When RaScF5 (Cmcm) is calculated with r2SCAN shifted to the HSE06 gap, the refractive index at long wavelengths is 1.59, the electronic permittivity is 2.52, the refractive index at 589 nm is 1.60, the birefringence at long wavelengths is 0.035, the birefringence at 589 nm is 0.036 and the Abbe number is 84.